trigonal Ga4Al3BN4As4 (P3m1)
functional: DFT (PBEsol)
unit cell volume: 248.7 Å³
number of formula units Z: 1

Rb4Au4Se3S (Imm2)
functional: DFT (PBEsol)
conventional cell volume (24 atoms): 750.8 Å³

trigonal KNaTiF6 (P312)
functional: MS1
cell volume: 151.3 Å³
number of atoms in the cell: 9

TlBa2NiO5 (Imma)
functional: r²SCAN+U
unit cell volume (Z = 4): 588.6 Å³

Na5NbO5 (C2/c)
functional: DFT (r2SCAN)
cell volume (44 atoms): 610.7 Å³

orthorhombic CuVS3 (Pnma)
functional: r²SCANh
cell volume V (20 atoms): 360.4 Å³
volume per atom: 18.02 Å³

Cu (Fm-3m)
functional: DFT (PBE)
volume of the unit cell (4 atoms): 48.35 Å³

hexagonal Al2NP (P-6m2)
functional: PBE+D3(BJ)
cell volume (4 atoms): 63.97 Å³